Simulation summary

Within r²SCAN+rVV10, Ga₂BiSb [I4̄2d] is found to have a mean Bader charge (Ga) of 0.32 e, a mean Bader charge (Bi) of -0.28 e and a mean Bader charge (Sb) of -0.36 e.

Within rVV10, Zr₂TiS₂Se₄ [P3m1] is found to have a volume of 23.9 Å³/atom.